cubic ScPd6Al (Fm-3m) by DFT-r2SCAN => cell volume per atom 15.1 Å^3/atom
tetragonal Pd5TlP (P4/mmm) by DFT-r2SCAN => cell volume per atom 15.9 Å^3/atom
hexagonal NaCaLuH6 (P-6) by DFT-r2SCAN => net spin moment 0.00 μB per atom
orthorhombic silver(I) nitrite (AgNO2) (Imm2), two-dimensional structure, 2 layers by r2SCAN+D3(BJ) => cleaving energy 0.56 J/m²
cubic CaCuP (F-43m) by DFT-r2SCAN => net spin moment 0.00 μB per atom
rhombohedral Na2BiNbO6 (R3) by DFT-PBE => heat of formation -1.74 eV per atom
monoclinic RbCoMn3O8 (Cm) by r2SCAN+rVV10 => FM stabilisation energy against the most favourable competing order -20 meV per magnetic atom
1T-titanium(IV) selenide (P-3m1), two-dimensional structure, 2 layers by DFT (LDA) => cleaving energy 0.31 J/m²
hexagonal La3Y2Sb3As (P6_3/mcm) by DFT-r2SCAN => net spin moment 0.30 μB per atom
cubic Li2PdSb (F-43m) by PET-OMAD-S (machine-learned potential) => B_0 71 GPa
cubic BaLaMgTaO6 (F-43m) by DFT-r2SCAN => cell volume per atom 13.0 Å^3/atom
HfTe (P-6m2) by r2SCAN+rVV10 => net spin moment 0.00 μB per atom
rhombohedral TiVN2 (R-3m), no spin by DFT-PBE => density 5.77 g/cc, cohesive energy 6.65 eV per atom, electronic DOS g(E_F) 0.57 per eV per atom
hexagonal yttrium trifluoride (YF3) (P6_3/m), temperature: 300 by DFT-r2SCAN => r2SCAN Boltzmann-transport lattice thermal conductivity κ_l along the best-conducting direction at 300 K 10.22 W m-1 K-1, lowest directional κ_L at 300 K (r2SCAN) 5.82 W m-1 K-1, lattice thermal conductivity anisotropy κ_max/κ_min at 300 K (r2SCAN) 1.8, isotopically pure average lattice thermal conductivity at 300 K (r2SCAN, BTE) 7.29 W m-1 K-1, ⟨Γ/ω⟩ (phonon BTE, r2SCAN, 300 K) 2.0 %, phonon MFP at 50% of cumulative κ_L at 300 K from the Boltzmann transport equation with r2SCAN 21.1 nm
orthorhombic NaSbO2(OH)2 (Pnc2) by r2SCAN+rVV10 => shear modulus G 59 GPa, Young's modulus E 146 GPa
triclinic CuMo3Se4 (P-1) by DFT-HSE06 => computed energy band gap 0.00 eV
hexagonal RuB2S3 (P6_322) by DFT-r2SCAN => shear modulus G 96.3 GPa, Young's modulus E 239 GPa
trigonal YHf3N4 (P-3m1) by DFT-r2SCAN => computed energy band gap 0.00 eV
orthorhombic EuReB4 (Cmmm) by DFT-PBEsol => PBEsol band gap excluding f states (at the Hubbard-I valence) 0.0 eV
cubic manganese(IV) oxide (MnO2) (Pa-3) by r2SCAN+U => density 5.61 g/cc; vs expt.: MnO2 (pyrolusite, P42/mnm): density = 5.08 g/cm³
orthorhombic Ag2NiCl4 (Cmmm) by r2SCAN+U => site magnetic moment (max.) 1.69 Bohr magnetons, saturation magnetisation μ_0M_s 0.00 T, FM stabilisation energy against the most favourable competing order -1 meV per magnetic atom
rhombohedral BiSbTeS2 (R-3m) by r2SCAN+rVV10 => net spin moment 0.00 μB per atom
B1 lanthanum monoantimonide by DFT-PBEsol (remark: doubtful) => orientationally averaged unscreened plasma frequency 1.649 eV, direction-averaged resistivity scaling figure of merit (ρ_0λ) 93.38 10⁻¹⁶ Ω m²
beta-brass (CuZn) (Pm-3m) by DFT-r2SCAN => ρ_ph(300 K) along the best-conducting direction (r2SCAN) 3.93 μΩ·cm, r2SCAN electrical resistivity anisotropy ratio (max/min) 1, ρ_ph(77 K) from Ziman's formula with r2SCAN 0.73 μΩ·cm, r2SCAN relative temperature coefficient of the electron-phonon resistivity, d(ln ρ)/dT, at 300 K 0.352 % per K, r2SCAN Drude scattering time τ at 300 K 12.8 fs, r2SCAN plasma frequency 9.87 eV
orthorhombic RbNa2NiO3 (Pmmn) by PBE+U => cell volume per atom 17.1 Å^3/atom
trigonal Ba3CaSi2O8 (P-3m1) by DFT-r2SCAN => heat of formation -3.29 eV per atom
CdI2-type magnesium diiodide, two-dimensional structure, 1 layer by DFT (LDA) => cleaving energy 0.18 J/m²
trigonal MgLi2O2 (P-3m1) by PBE+D4 => lowest ω_opt(Γ) (< 0 if imaginary) 298.3 cm⁻¹, relative permittivity ε_r (electronic contribution, averaged over directions) 3.018, directionally averaged long-wavelength refractive index 1.737, linear birefringence (e-ray index minus o-ray index) 0.013
orthorhombic RbMn4AsSe3 (Amm2), transition: Néel by r2SCAN linear response, mean field => linear-response MFA antiferromagnetic transition temperature T_N 1292 K
tetragonal ScAlN2 (P4/mmm) by DFT-PBEsol => lattice parameter a 3.037 Å, c-axis lattice parameter 4.315 Å, density 4.171 g/cc, average nearest-neighbour interatomic distance 2.147 Å
InAl2PAs2 (I-4m2), -0.75% biaxial strain in the (001) plane by DFT-PBEsol (remark: doubtful) => m_e* 0.11 m_0
trigonal WMoN2 (P3m1), neutral N vacancy (next to 1 Mo and 3 W), 36-atom cell, from the pure elements by WC (remark: doubtful: it includes the strain energy of another functional's geometry) => formation energy E_f 1.75 eV